We ran DFT (r2SCAN) on FeAs4 (space group C2/c) and found that its closest Fe–As contact distance is 2.32 angstrom.
When Y2Mg3Au4 (space group No. 164) is calculated with DFT (r2SCAN), the reflectance at a wavelength of 450 nm is 49 %, the reflectance at a wavelength of 550 nm is 62 %, the reflectance at a wavelength of 633 nm is 67 % and the reflectance at a wavelength of 650 nm is 68 %.